PET-OMAD-S (machine-learned potential) predicts that VRhSn in F-43m has a lowest optical phonon at the zone centre (negative if imaginary) of 209.1 cm⁻¹, a mean linear thermal expansion coefficient at 300 K of 7.957 10⁻⁶/K, a mean Grüneisen parameter at 300 K of 1.751, a heat capacity at constant pressure at 300 K of 70.47 J/(mol K) and an entropy at 298.15 K of 93.30 J/(mol K).